Simulation summary

When rhombohedral AgAl₃₁O₄₈ (space group R3, No. 146) is calculated with r2SCAN (remark: the magnetic order is undecided), the net magnetic moment per formula unit is 2.00 μB.

When B2 ScRh is calculated with r²SCAN+rVV10, the net magnetic moment per formula unit is 0.00 μB.

When tetragonal SrFePbBi (space group I4/mmm, No. 139) is calculated with PBEsol (remark: not the ground state), the net magnetic moment per formula unit is 2.51 μB.

When monoclinic rubidium zinc phosphate (RbZnPO₄) (space group P2₁, No. 4) is calculated with r2SCAN, the net magnetic moment per formula unit is 0.00 μB.